With r2SCAN, we obtain for ordered SrZn2Sn0.5Si1.5 in P-4m2 a volume of 20.3 Å³ per atom.